DFT results

Within DFT-PBEsol, Au8O3S (P-42m) is found to have a unit cell volume (Z = 1) of 223.6 Å³.

In2Al2P3Sb (Amm2) was studied in DFT-PBEsol, where its unit cell volume equals 396.9 Å³, its number of formula units Z equals 2 and its volume per atom equals 24.81 Å³.

Within r2SCAN+U, CaFeO3 (R-3c) is found to have a unit cell volume (hexagonal axes, Z = 6) of 321.6 Å³.

Within DFT-PBEsol, Nb2O8TiZr (Pm) is found to have a unit cell volume of 127.0 Å³ and a number of formula units Z of 1.